DFT results

CoNiPt3Cu (space group P-6, hexagonal) by r²SCAN => volume of the conventional unit cell 81.66 Å³, number of formula units Z 1
Ti4IrNi3 (space group P4/mmm, tetragonal) by GGA-PBEsol => cell volume V (Z = 1) 108.0 Å³, volume per atom 13.50 Å³
GaAl2P3 (space group I-4m2, tetragonal) by r²SCAN => unit cell volume (12 atoms) 244.8 Å³
Mg2InAsN4 (space group Pmn21, orthorhombic) by GGA-PBEsol => unit-cell volume 205.1 Å³, number of atoms in the cell 16
La4Al2O9 (space group P21/c, monoclinic) by r²SCAN => unit cell volume (Z = 4) 943.2 Å³
MgZrSe2 (space group P63/mmc, hexagonal) by r²SCAN => volume of the conventional unit cell 162.1 Å³, number of atoms in the cell 8
delta-tungsten mononitride by PET-OMAD-S (machine-learned potential) => unit-cell volume 20.21 Å³, number of atoms in the cell 2, volume per atom 10.11 Å³
CrRh3O6 (space group R3, rhombohedral) by r²SCAN+U => unit cell volume (hexagonal axes) 311.4 Å³, number of formula units Z 3, volume per atom 10.38 Å³